Computed values

MgNiSnO₉P₂ in Pnma, No. 62 by HSE06 -> calculated smallest direct gap 4.62 eV, calculated band gap with SOC 4.62 eV
Sr-La-Pd-In compound SrLaPd₄In₂ in P-6m2, No. 187 by r²SCAN -> ρa(300 K) 13 micro-ohm cm, ρc(300 K) 41 micro-ohm cm
titanium chromium nitride Ti₂Cr₂N₃ in I4/mmm, No. 139 by LDA -> density of electronic states g(E) within roughly 0.2 eV on either side of the Fermi level 0.605 states/eV per atom
UAuSn in P63/mmc, 119Sn Mössbauer spectrum by r²SCAN -> chemical isomer shift of tin relative to SnO₂ or CaSnO₃ 1.72 mm/s, nuclear quadrupole splitting of Sn 0.32 mm/s, Sn-site Vzz -3.75 ×10²¹ V/m², asymmetry parameter of the electric field gradient at Sn 0.31
Ag₃SF in R3, No. 146 by r²SCAN -> Ag-site Vzz 13.4 ×10²¹ V/m², asymmetry parameter of the electric field gradient at Ag 0.44, S-site Vzz 3.53 ×10²¹ V/m², asymmetry parameter of the electric field gradient at S 0.00, S quadrupolar coupling magnitude 5.93 MHz, position of the highest-frequency peak in the sulfur NQR spectrum 2.96 MHz
monoclinic Ba₃As₁₄(010)/c-BN(110) heterojunction by r²SCAN+rVV10 with HSE06 band edges -> valence band offset of Ba₃As₁₄ with respect to BN 2.03 eV, conduction band offset of Ba₃As₁₄ with respect to BN -2.01 eV
Fe₃Pt/3C-SiC(100) metal-semiconductor junction by r²SCAN with HSE06 band edges (remark: this method failed its lab check) -> n-type Schottky barrier height 0.36 eV, p-type Schottky barrier height 1.86 eV
Ti8NiAg3 in P4/mmm by r²SCAN -> average partial charge on nickel by Bader partitioning -1.44 e, average partial charge on silver by Bader partitioning -1.01 e
V-Ni-Rh-Zn compound VNiRhZn in P4mm, No. 99 by r²SCAN -> calculated energy band gap 0.0 eV
CuGeO₃ in R-3, No. 148 by r²SCAN+U -> E_f -1.4 eV atom⁻¹
rhodium copper germanide Rh₄CuGe₂ in R-3m, No. 166 by r²SCAN -> ħω_p 5.56 eV, r.m.s. Fermi speed 6.17 ×10⁵ m/s, ρ0 × λ 10.5 ×10⁻¹⁶ Ω m², lowest plasma frequency ωp 5.19 eV, maximum plasma frequency 5.74 eV, ρλ along the most favorable axis 9.91 ×10⁻¹⁶ Ω m²
SrPdZn2Al in Imm2 by r²SCAN -> reflectivity for light of wavelength 450 nm 69 %, reflectivity for light of wavelength 550 nm 78 %, reflectivity for light of wavelength 633 nm 78 %, reflectivity for light of wavelength 650 nm 78 %